First-principles data

compound	space group	method	result
TaAl	Pm-3m, #221	MS2	volume of the unit cell (2 atoms) 32.71 Å³; volume per atom 16.36 Å³
Hg3Zn3S5Se	P3m1, #156	MACE-MPA-0+D3(BJ) (machine-learned potential)	volume of the unit cell (12 atoms) 276.8 Å³; volume per atom 23.06 Å³
GeSi2O6	C2	DFT (PBEsol)	volume of the unit cell (Z = 2) 235.2 Å³
Ag2InGaGeO6	C2, #5	MACE-MPA-0+D3(BJ) (machine-learned potential)	volume of the unit cell 308.5 Å³; number of formula units Z 2